crystal, symmetry, theory, T_lum (film thickness 10 nm) [%], hyperbolic bandwidth [eV], absorptive part ε_2 of the interband dielectric function averaged from 800 to 2500 nm
Sc6CO5, C2/m, r2SCAN, 80, 0.00, 18
Au2CaSrGe2, P-3m1, r2SCAN, 34, 0.00, 17